Ba1 Si4 Y1 (space group Pbam) | r²SCAN | E_above_hull: 94 meV atom⁻¹ | cohesive energy of the solid: 4.59 eV per atom | electronic density of states at the Fermi level N(EF): 0.41 per eV per atom | γ_band: 5.76 mJ/(mol K²) | density: 4.09 g/cm³
Bi1 Pt1 Ti1 (space group R-3m) | r²SCAN+rVV10 | E_above_hull: 83 meV atom⁻¹ | cohesive energy of the solid: 5.11 eV per atom | electronic density of states at the Fermi level N(EF): 0.54 per eV per atom | γ_band: 3.78 mJ/(mol K²) | density: 10.77 g/cm³ | formation energy with SOC: -0.554 eV per atom
Sr3Pt2O6 (space group C2/c) | r²SCAN | vibrational entropy S_vib at T = 50 K: 22 J/(mol K) | vibrational entropy S_vib at T = 100 K: 77 J/(mol K) | vibrational entropy S_vib at T = 200 K: 179 J/(mol K) | vibrational entropy S_vib at T = 298 K: 262 J/(mol K) | vibrational entropy S_vib at T = 600 K: 433 J/(mol K) | vibrational entropy S_vib at T = 1000 K: 569 J/(mol K)
F6 Ni1 Sr1 Zn1 (space group P-31c) | r²SCAN+U | vibrational entropy S_vib at T = 50 K: 20.7 J/(mol K) | vibrational entropy S_vib at T = 100 K: 68.4 J/(mol K) | vibrational entropy S_vib at T = 200 K: 162.9 J/(mol K) | vibrational entropy S_vib at T = 298 K: 235.8 J/(mol K) | vibrational entropy S_vib at T = 600 K: 381.6 J/(mol K) | vibrational entropy S_vib at T = 1000 K: 493.2 J/(mol K)
Ga6 Ir5 Ni1 (space group P2/m) | r²SCAN | E_above_hull: 30 meV atom⁻¹ | cohesive energy of the solid: 5.19 eV per atom | electronic density of states at the Fermi level N(EF): 0.29 per eV per atom | γ_band: 8.3 mJ/(mol K²) | density: 14.59 g/cm³ | formation energy with SOC: -0.387 eV per atom
Ca2V2O7 (calcium pyrovanadate) (space group C2/m) | GGA-PBEsol | direction-averaged optical dielectric constant: 3.779 | directionally averaged linear coefficient of thermal expansion (CTE) at 300 K: 3.354 ppm/K | Grüneisen γ(300 K): 0.355 | constant-pressure heat capacity at 300 K: 206.4 J/(mol K) | entropy (298.15 K): 227.4 J/(mol K) | static refractive index n(0) averaged over directions: 1.944 [measured: Ca2V2O7 (P-1): heat capacity 208.8 J/(mol K) (296.03 K), standard entropy 220.5 J/(mol K) (298 K)]
amorphous Ta84Hf16 oxide | r²SCAN+rVV10 (remark: a learned potential made the glass) | S_vib at T = 300 K: 2.45 k_B per atom | energy of zero-point motion: 71.3 meV atom⁻¹
LuGaB2O6 (space group R-3) | PET-OMAD-S (machine-learned potential) | directionally averaged linear coefficient of thermal expansion (CTE) at 300 K: 4.330 ppm/K | Grüneisen γ(300 K): 0.686 | constant-pressure heat capacity at 300 K: 164.4 J/(mol K) | entropy (298.15 K): 163.8 J/(mol K)
Hf8C5 (space group R-3m) | r²SCAN, quasi-harmonic to first order, at constant pressure, with the electrons' part, if any | heat capacity at constant pressure at 300 K (r2SCAN): 266 J/(mol K)
La1 N1 Rh1 Si1 (space group P4/nmm), (100) surface plane, 4.0 Å thick | PBEsol+DMFT | Sommerfeld coefficient γ: 4.680 mJ/(mol K²)
Co1 Fe1 Ga1 V1 (space group P4_2/mmc) | PBEsol+DMFT | Sommerfeld coefficient γ: 16.648 mJ/(mol K²)
Sc3IrO6 (space group R-3) | r²SCAN | vibrational entropy S_vib at T = 50 K: 7 J/(mol K) | vibrational entropy S_vib at T = 100 K: 33 J/(mol K) | vibrational entropy S_vib at T = 200 K: 104 J/(mol K) | vibrational entropy S_vib at T = 298 K: 171 J/(mol K) | vibrational entropy S_vib at T = 600 K: 320 J/(mol K) | vibrational entropy S_vib at T = 1000 K: 441 J/(mol K)